When a-Fe0.57Co0.3Ta0.13 is calculated with r2SCAN (remark: a learned potential made the glass; some cells are partly ordered; this method failed its lab check), the vibrational thermal conductivity at 300 K is 0.69 W/(m K).

When a-Co0.48Fe0.3Nb0.11P0.11 is calculated with r2SCAN (remark: a learned potential made the glass; this method failed its lab check), the vibrational thermal conductivity at 300 K is 0.85 W/(m K).